Formula  Space group  Case  Method  Result
Nb2VRh  P4/mmm, #123  biaxially strained by +1.5% in the (001) plane  PET-OMAD-S (machine-learned potential)  lowest optical phonon at the zone centre (negative if imaginary) 110.2 cm⁻¹
wurtzite BeTe  -  biaxially strained by +0.75% in the (11-20) plane  GGA-PBEsol  lowest optical phonon at the zone centre (negative if imaginary) 65.62 cm⁻¹; mean lattice thermal conductivity at 300 K 65.25 W/(m K); lattice thermal conductivity across the c axis at 300 K 66.46 W/(m K); lattice thermal conductivity along the c axis at 300 K 62.82 W/(m K); mean lattice thermal conductivity at 300 K with a single isotope of each element 127.7 W/(m K)
Rb4GaI5  I4, #79  -  MACE-MPA-0 (machine-learned potential)  lowest optical phonon at the zone centre (negative if imaginary) 17.95 cm⁻¹
CsO  Cmce  +2.25% uniaxial strain along [010], other dimensions held  r²SCAN  lowest optical phonon at the zone centre (negative if imaginary) 34.15 cm⁻¹; mean electronic relative permittivity 2.998; long-wavelength refractive index (mean over directions) 1.732